Calculated properties

tetragonal Eu₄KF₁₀ (space group I4/m, no. 87) | r2SCAN | mean Bader basin volume V_Bader of K 17.5 Å³ | mean Bader basin volume V_Bader of Eu 17.3 Å³ | mean Bader basin volume V_Bader of F 15.3 Å³
ScNiAl2 (space group Cmcm) | r2SCAN, with independent particles | film extinction coefficient at 365 nm 2.30 | n (film, λ = 365 nm) 2.40
Ga-jadeite (GaNaSi₂O₆), temperature: 300, mass of: Na, mass: 4.0 | Boltzmann equation in r2SCAN, with Na's mass set to 4 | orientation-averaged phonon thermal conductivity at 300 K from the Boltzmann transport equation using r²SCAN and a modified mass for one element 9.91 W/m·K | maximum directional κL at 300 K from the r2SCAN phonon Boltzmann transport equation with one element's mass modified 13.89 W/m·K | smallest principal component of the lattice thermal conductivity tensor at 300 K from the Boltzmann transport equation with r²SCAN and a modified mass for one element 7.87 W/m·K | κL,max/κL,min at 300 K (r²SCAN, BTE, mass of one element modified) 1.76 | isotopically pure average lattice thermal conductivity at 300 K (r2SCAN, BTE, one element's mass changed) 9.96 W/m·K | mean relative phonon linewidth at 300 K (BTE, r2SCAN, one element's mass changed) 1.60 %
monoclinic ULi₂GeSe₄ (space group P2/m, no. 10) | r2SCAN | calculated Eg (direct) 0.72 eV | calculated energy gap including spin-orbit interaction 0.48 eV
orthorhombic MnBiSbS₄ (space group Cmc2₁, no. 36) | r2SCAN+rVV10 | E_exf 29.5 meV Å⁻² | exfoliation energy E_exf (dispersion term omitted) 13.2 meV Å⁻²
perovskite potassium metatantalate, ε_[001] = -1.2%, uniaxial | PBEsol0 | calculated band gap Eg 4.22 eV [observed: unstrained KTaO3 (perovskite, Pm-3m): band gap = 3.5 eV (approximate)]
RbLiCl2 (space group P4/nmm) | PBEsol | V/N 25.3 Å^3/atom
rhombohedral GaRh₂Ba₂ (space group R3̄m, no. 166) | r2SCAN+rVV10 | volume scaling exponent of the magnetic moment -0.81 | bulk modulus −V(∂P/∂V) 18.8 GPa
monoclinic ordered Na₂.₅Li₁.₅TiS₄ (space group C2/c, no. 15) | r2SCAN | first-order pressure coefficient of the electronic gap -4.8 meV/GPa | calculated derivative of the band gap with respect to ln V 0.15 eV | calculated direct band gap deformation potential ∂Eg,dir/∂ln V -0.05 eV | bulk modulus −V(∂P/∂V) 31.6 GPa
rhombohedral Mn₂Y₃Sb₃O₁₄ (space group R3̄m, no. 166) | r2SCAN+U and HSE06 (remark: has imaginary modes) | ε∞ 3.85 | n 1.96 | linear birefringence 0.004 | optical reflectivity at photon energies below Eg 0.105 | αel 31.7 Å³ per formula unit | maximum polar LO phonon wavenumber 781 cm⁻¹
Zr2P2TeSe (space group Imm2) | LAK | calculated band gap Eg 0.00 eV
tetragonal Pd₄TiZr₂Sb₄ (space group I4̄2m, no. 121), conduction electrons | r2SCAN with spin–orbit coupling (remark: The undoped crystal's own electrons and holes change the coefficient by 10 μV/K or more up to 10¹⁸ per cm³ at 600 K and up to 10¹⁹ at 900 K, and the second set's often at heavier doping and lower temperature too. Those values hang on the gap, and on giving electrons and holes the same relaxation time. HSE06 gives these bands a gap of 0.79 eV) | (S²σ/τ)_max at T = 300 K subject to abs(S) ≥ 100 μV/K 16 ×10¹⁰ W/(m K² s)
trigonal ordered Ca₀.₅Sr₀.₅ZnSn (space group P3̄m1, no. 164) | vdW-DF3-opt2 (remark: doubtful: it includes the strain energy of another functional's geometry) | enthalpy of formation -0.57 eV atom⁻¹
PaPu2Zn6 (space group R-3m) | r2SCAN | ħω_p 2.96 eV | root-mean-square Fermi velocity 3.91 ×10⁵ m/s | figure of merit ρ0λ 24.4 ×10⁻¹⁶ Ω m² | minimum plasma frequency 2.49 eV | largest principal plasma frequency 3.72 eV | ρλ product along the best axis 14.8 ×10⁻¹⁶ Ω m²
monoclinic Li₂Yb₅O₁₃B₃ (space group P2₁/m, no. 11) | r2SCAN | magnitude of the spin contribution to the ytterbium magnetic moment in the presence of SOC 0.85 μB | total spin magnetic moment with spin-orbit coupling 1.83 μB per formula unit
rhombohedral Sc₂GeS₄ (space group R3̄m, no. 166) | PBEsol | calculated band gap Eg 0.00 eV